Simulation summary

TaAlC2 (P4/mmm)
functional: HSE
unit cell volume (Z = 1): 41.60 Å³

Hf3S2Se3Te (P3m1)
functional: PBE+D3(BJ)
conventional cell volume (Z = 1): 215.3 Å³

Pb3Nb2ZrO9 (P-3m1)
functional: GGA-PBEsol
volume of the unit cell (15 atoms): 202.7 Å³
volume per atom: 13.51 Å³

ZrV2B6 (R-3m)
functional: GGA-PBEsol
volume of the unit cell (hexagonal axes): 230.9 Å³
number of formula units Z: 3

Ba3MgS4 (I-43m)
functional: r²SCAN
cell volume: 436.2 Å³
number of formula units Z: 2
volume per atom: 27.26 Å³

Ta3Mo3Al2C4 (P3m1)
functional: PET-MAD-S 1.6 (machine-learned potential)
cell volume V: 154.5 Å³
number of atoms in the cell: 12

CsPH (P1)
functional: BEEF-vdW
unit cell volume: 206.9 Å³
number of atoms in the cell: 6

lithium borofluoride (P3121)
functional: r²SCAN
volume of the unit cell (Z = 3): 218.9 Å³